First-principles data

crystal; symmetry; functional; remark; result
In2PuO6; P42/mnm; r²SCAN; -; total spin moment 2.00 μB per formula unit
Bi2FeAlO6; R3; PBE0; other calculations of this phase find no net moment; net magnetic moment 5.0 μB/formula unit
As1 Fe1 Nb1; Pnma, #62; r²SCAN; -; total magnetic moment 0.00 μB per formula unit
Mo2 O7 Si2; C2/m, #12; r2SCAN+U; -; total spin moment per formula unit 0.00 μB
K₂BeF₄ (potassium tetrafluoroberyllate); Pnma, #62; r2SCAN+rVV10; -; magnetic moment 0.00 μB/formula unit
Na3 Np1 Se6 Sn2; C2/m, #12; r2SCAN+rVV10; -; net magnetic moment per formula unit 0.00 μB
CoNi3; I4/mmm; r²SCAN; -; magnetic moment 3.99 μB per formula unit
namansilite (NaMnSi₂O₆); -; r²SCAN; -; total magnetic moment 4.0 μB per formula unit
Mn1 Nb1 O6 Zn2; P1, #1; TM; other calculations of this phase find no net moment; net magnetic moment per formula unit 4.0 μB
Ba3 O6 Ru1 Sc1; R3̄c, #167; r²SCAN; the magnetic order is undecided; net magnetic moment per formula unit 1.00 μB
NpS₃ (neptunium trisulfide); P2₁/m, #11; r²SCAN; the magnetic order is undecided; total spin moment 3.0 μB/formula unit
SO2; Aea2; rev-vdW-DF2; -; net magnetic moment per formula unit 0.00 μB
Bi9 Te1; R3m, #160; r2SCAN+rVV10; -; magnetic moment 0.00 μB per formula unit
Cr3 O8 Sn1; C2/m, #12; RPBE; another spin order may be lower; magnetic moment per formula unit 6.0 μB
Mn2 Pb2 S3 Te1; Pm, #6; PBEsol; -; total magnetic moment 0.00 μB/formula unit
As3 La1 Mn3 Na3 O15; P6₃/m, #176; r2SCAN+U; -; net magnetic moment per formula unit 12.0 μB
Li1 Pd1 Si1; F4̄3m, #216; r²SCAN; -; net magnetic moment 0.00 μB/formula unit
Cs₂SnCl₆ (cesium hexachlorostannate); P3̄m1, #164; PBE; -; magnetic moment 0.00 μB per formula unit
Ta3Mn2Fe; P4/mmm; LDA; -; net moment per formula unit 0.56 μB
Bi2 O5 Ru1; R3̄m, #166; r2SCAN+rVV10; -; net moment 0.00 μB/formula unit
Ga1 In1 O2; R32, #155; r²SCAN; -; total magnetic moment 0.00 μB per formula unit
C2 Fe3 Ru3 Sc2; P4̄m2, #115; r²SCAN; another spin order may be lower; total spin moment 6.16 μB/formula unit
Na2 Ni3 O6; C2/m, #12; r2SCAN+rVV10; -; magnetic moment per formula unit 0.00 μB
Co1 Ga2 Y6; P6̄2m, #189; r²SCAN; -; net magnetic moment 2.06 μB per formula unit